First-principles data

Pb2SnF8 (space group C2/m) by DFT (LDA) -> calculated smallest direct gap 3.917 eV
tetragonal Fe4PdPt5 (space group #123) by DFT-r2SCAN -> states at the Fermi level 0.63 per eV per atom